Calculated properties

## AcPu2Rb3S6 in C2/m
r2SCAN+rVV10 results
computed band gap: 0.75 eV

## Ca4NiO5 in C2/m
r2SCAN meta-GGA results
computed band gap: 2.81 eV

## Br8CdCs3Tl3 in R-3m
HSE06 hybrid DFT results
computed band gap: 4.04 eV

## AuCo3Sn2 in P-3m1
r2SCAN+rVV10 results
computed band gap: 0.00 eV

## Ba2YV3O11 in P21/c
HSE06 hybrid DFT results
computed band gap: 5.07 eV

## N6Zn in C2, -1% biaxial strain in the (001) plane
optPBE-vdW results
computed band gap: 3.68 eV

## Hg2Mg3STe4 in R3m
vdW-DF-C09 results
computed band gap: 0.51 eV

## Sc3.75As0.25C3 in I-43d, random solid solution
HSE06 hybrid DFT results
computed band gap: 1.18 eV

## F6NiPbRb2 in Fm-3m
HSE06 hybrid DFT results
computed band gap: 5.47 eV

## orthorhombic GeN2Zn
HSE06 hybrid DFT results
computed band gap: 3.26 eV
experiment: band gap 3.3 eV (orthorhombic)

## BiIn8 in I4/mmm
r2SCAN meta-GGA results
computed band gap: 0.00 eV

## CoPtZn2 in Fm-3m, (110) surface, 8.3 Å film
HSE06 hybrid DFT results
computed band gap: 0.00 eV